First-principles data

r2SCAN run on TaW3Mo4 intermetallic in Immm finished: ρλ figure of merit along the worst transport axis = 10.3 ×10⁻¹⁶ Ω m²
PBEsol run on Ni2In3Bi in Fmm2 finished: bulk elastic modulus = 93 GPa
r2SCAN run on BaRuGa3 in Cm finished: Ru–Ga nearest-neighbor distance = 2.40 angstrom, Ba–Ga nearest-neighbor distance = 3.29 angstrom
HSE06+D3 run on hafnium titanium tin sulfide (HfTiSnS6) in R-3, +1.5% uniaxial deformation along [11-20] finished: theoretical energy band gap = 1.03 eV
r2SCAN+rVV10 run on SbNS in P21/c finished: bulk elastic modulus = 8 GPa
r2SCAN run on CuAu14In intermetallic in Amm2 finished: formation energy = -0.03 eV atom⁻¹
r2SCAN+rVV10 run on Ba2SiS4 in Pnma finished: highest lattice vibrational frequency = 577 cm⁻¹, frequency of the uppermost LO branch as q → 0 = 577 cm⁻¹, ⟨ω_ph⟩ = 206 cm⁻¹, first-moment Debye temperature = 396 K, max. phononic bandgap width = 144 cm⁻¹, E_ZPE = 38.4 meV/atom
r2SCAN run on YPd2In intermetallic in Fm-3m, neutral Va_Pd center, palladium-rich environment finished: E_form = 1.08 eV
r2SCAN run on lithium zinc tungsten oxide (Li2ZnW2O8) in P-1, T/K = 300 finished: frequency ω at which the normalized cumulative κ_L reaches 50% = 64 cm⁻¹, frequency ω at which the normalized cumulative κ_L reaches 90% = 320 cm⁻¹
MS-PBEl run on InGeS3 in C2/m, sheet, 2 layers finished: CBM depth below vacuum = 4.58 eV
r2SCAN+rVV10 run on bismuth indium oxide (BiInO2) in P63/mmc finished: magnetic moment per atom = 0.00 μB per atom
r2SCAN+U run on Co3Cr3Te2O16 in Cm finished: tellurium 5p occupation number per atom = 1.3, centre of gravity of the occupied Te 5p states with respect to the top of the valence band = -6.39 eV, oxygen 2p occupation number per atom = 4.9, centre of gravity of the occupied O 2p states with respect to the top of the valence band = -3.54 eV
r2SCAN shifted to the HSE06 gap run on YAG (Y3Al5O12) in Ia-3d finished: direct absorption onset at α = 10 μm⁻¹ = 7.64 eV, direct contribution to the absorption coefficient at 589 nm = 0.00 per μm, ideal solar conversion efficiency of a 0.5 micron thick PV cell without phonon-assisted absorption = 0.0 %
r2SCAN+U+rVV10 run on Cs2MnGeCl6 in Fm-3m finished: formation energy = -1.74 eV atom⁻¹
r2SCAN shifted to the HSE06 gap run on SnSi2As4 in P-42m finished: refractive index in the long-wavelength limit = 3.80, optical permittivity ε_opt = 14.4, n(589 nm) = 4.30, long-wavelength Δn = 0.275, optical anisotropy Δn (589 nm) = 0.132, direct absorption onset at α = 1 μm⁻¹ = 0.85 eV
r2SCAN run on ordered HgSe0.8Te0.2 in P3m1, -1% uniaxial deformation along [0001] finished: average transverse strain = 0.308 %